Computed values

formula & symmetry & method & unit cell volume (Z = 2) [Å³] \\
\hline
Ta2NbAsO10 & Amm2 & DFT (PBE) & 458.2 \\